DFT results

compound	space group	case	theory	remark	result	measured
amorphous Hf58La23Ta19 oxide	-	-	r²SCAN+rVV10	a learned potential made the glass	volumetric mass density 8.44 g/cm³	-
CsNaSb	I4/mmm	-	r²SCAN+rVV10	-	VB1–VB2 splitting 0.00 eV	-
Ca2Au3GaAl4	P-4m2	-	r²SCAN	-	calculated energy gap 0.00 eV	-
Sc3Ga3Al2	Cmcm	-	r²SCAN	-	occupation n_3d per Sc atom 1.9; DOS-weighted average of E − E_F over occupied Sc 3d states -1.55 eV; occupation n_4s per Ga atom 1.1; DOS-weighted average of E − E_F over occupied Ga 4s states -6.93 eV; occupation n_4p per Ga atom 2.5; DOS-weighted average of E − E_F over occupied Ga 4p states -2.94 eV	-
Au2In2SnSb	P-4m2	-	PBEsol	-	incompressibility 75 GPa	-
cesium vanadium trichloride	P63/mmc	-	r²SCAN+U+rVV10	-	high-frequency edge of the phonon DOS 323 1/cm; ω_LO,max at Γ 321 1/cm; first moment of the normalized phonon density of states 157 1/cm; Debye temp. (from avg. phonon frequency) 302 K; widest phononic band gap 0 1/cm; vibrational energy at 0 K 29.3 meV atom⁻¹	-
Y4CSb2	I4/mmm	-	r²SCAN+rVV10	-	d ln μ/d ln V of the magnetic moment μ -1.81; hydrostatic bulk modulus 74.8 GPa	-
TiIr	Cmcm	-	r²SCAN	-	magnetic moment per atom 0.00 μ_B/atom	-
amorphous 47.9TiO2-22.7Ta2O5-29.4ZrO2 (mol%)	-	-	r²SCAN+rVV10	a learned potential made the glass	average O Born effective charge Z* -2.57 e; average Ta Born effective charge Z* 6.27 e; average Ti Born effective charge Z* 5.03 e; average Zr Born effective charge Z* 5.45 e	-
Sc2SeS	R3m	-	derived from ABINIT (r²SCAN) and from the RPA on formation and cohesion (on r²SCAN's orbitals)	-	formation energy difference (RPA − DFT) 0.06 eV per atom	-
IrPd8Pt2	C2/m	-	r²SCAN	-	magnetic moment per atom 0.38 μ_B/atom	-
Cs3BiTe3	P213	-	HSE06	-	calculated lowest direct bandgap 2.22 eV	-
Na5Nd4Si4O16F	I-4	V(O), on the 8g position, fractional coordinates 0.05, 0.18, 0.22	HSE06	further charges may be stable; 4f levels left out	(2+/0) defect level above the top of the valence band 3.79 eV; (2+/0) defect level below the bottom of the conduction band 2.54 eV	-
AgCr3O8	C2/m	at 300 K	r²SCAN+U	-	a-axis κ_ph within one 100 nm crystallite 2.2 W/m-K; lattice thermal conductivity along the b axis within a single 100 nm grain 3.3 W/m-K; κ_L along c in a single 100 nm grain 1.3 W/m-K	-
La2Pd3Ag	Pnma	-	r²SCAN	-	g(E_F) 0.54 per eV per atom	-
Pd2Ag2Au7	Immm	-	r²SCAN	-	worst-axis resistivity scaling figure of merit ρ_0 × λ 16.6 ×10⁻¹⁶ Ω m²	-
La2Ag2Ti3O10	I4/mmm	-	r²SCAN	-	phonon frequency ω of the mode with the highest Raman intensity 262 1/cm; area % of the strongest Raman peak 31; scattering efficiency per unit path length and solid angle of the strongest Raman peak 670 ×10⁻⁹ per cm per sr; summed Raman efficiency ΣS_i (all peaks) 2200 ×10⁻⁹ per cm per sr; mean optical dielectric constant 5.57	-
Ba2Pt4InGa3	P-4m2	-	r²SCAN	-	unscreened Drude plasma energy 4.62 eV; minimum unscreened ħω_p over polarizations 3.03 eV; energy of the lowest plasmon mode 11.82 eV; plasmonic FOM (−Re ε/Im ε) at 633 nm 0.65; solar absorptance of an opaque sample 36 %; T_vis of a 10 nm film 36 %	-
YScAl2N4	P2/m	Ti(Sc), on 1 of 4 sublattice sites	r²SCAN	doubtful	total spin magnetic moment of the cell 0.112 μ_B; maximum local spin moment 0.057 μ_B	-
Ba4SiP4	P42/nmc	-	r²SCAN+rVV10	-	EFG V_zz (Ba) 6.04 ×10²¹ V/m²; asymmetry parameter η of the Ba EFG tensor 0.94; magnitude of the Ba quadrupole coupling constant 34.5 MHz; position of the highest-frequency peak in the barium NQR spectrum 19.6 MHz; EFG V_zz (Si) 0.24 ×10²¹ V/m²; asymmetry parameter η of the Si EFG tensor 0.00	-
NiO	R-3m	Pb substituting for Ni, 1 in 14	PBEsol	-	calculated E_gap (HOMO-LUMO) 0.107 eV	-
Rb2Pd3ZrS6	Fmmm	-	HSE06	-	calculated lowest direct bandgap 2.30 eV; calculated band gap with SOC 2.19 eV	-
CdZn5Te6	P3m1	neutral V(Zn) (site 5 of 5), 36-site supercell, all Δμ = 0 relative to the elemental phases	r²SCAN	doubtful	E_f 2.62 eV	-
Zr2CoNi	P-1	-	r²SCAN	-	interband contribution to ε_2 at 0.5 eV 64; interband contribution to ε_2 at 0.75 eV 46; interband contribution to ε_2 at 1 eV 41; interband contribution to ε_2 at 1.25 eV 37; interband contribution to ε_2 at 1.5 eV 32; interband contribution to ε_2 at 2 eV 23	-
Ag3F4	P63/m	-	r²SCAN	-	first moment of the normalized phonon density of states 150 1/cm; Debye temp. (from avg. phonon frequency) 289 K; widest phononic band gap 10 1/cm; vibrational energy at 0 K 28.0 meV atom⁻¹; isochoric specific heat capacity (298 K) 0.412 J g⁻¹ K⁻¹	-
K2NaSbO4	I-4	-	LDA	-	lowest ω_opt(Γ) (< 0 if imaginary) 34.89 1/cm	-
diniobium nitride	Pnnm	-	r²SCAN	-	room-temperature resistivity 21.8 uOhm cm	Nb2N (phase not stated): resistivity = 142 μΩ cm (293 K)
SrCa2SnSe4	P2/m	-	r²SCAN+rVV10	-	shear modulus 31.6 GPa; Young's modulus E 78.8 GPa; Poisson's ratio σ 0.25; crystal density 4.56 g/cm³; hydrostatic bulk modulus 52.1 GPa; universal anisotropy 0.94	-
Zn4O(AsO4)2	P21/c	Zn(As), Wyck. 4e, frac. coords 0.34 0.5 0.73, defect's lowest-energy growth limit	r²SCAN with HSE06 band edges	-	formation energy at the VBM for charge state +2 4.34 eV; formation energy at the VBM for charge state +1 4.71 eV; formation energy at the VBM for charge state 0 5.31 eV; formation energy at the VBM for charge state -2 8.24 eV; formation energy at the VBM for charge state -3 10.38 eV	-
ZnInAlF6	Imma	hole transport	HSE06+SOC	The holes are so heavy that they may hop rather than move in bands, which the calculation assumes	absolute Seebeck coefficient S(T = 300 K) at doping level N = 1e+18 cm⁻³ 778 μV K⁻¹; absolute Seebeck coefficient S(T = 300 K) at doping level N = 1e+19 cm⁻³ 579 μV K⁻¹; absolute Seebeck coefficient S(T = 300 K) at doping level N = 1e+20 cm⁻³ 380 μV K⁻¹; absolute Seebeck coefficient S(T = 300 K) at doping level N = 1e+21 cm⁻³ 178 μV K⁻¹	-
Zr2AlGe	P21/m	-	r²SCAN	-	magnitude of the Ge quadrupole coupling constant 7.68 MHz; position of the highest-frequency peak in the germanium NQR spectrum 1.25 MHz	-
Ca2MnRh3As4	P-4m2	-	r²SCAN	-	g(E_F) 0.60 per eV per atom	-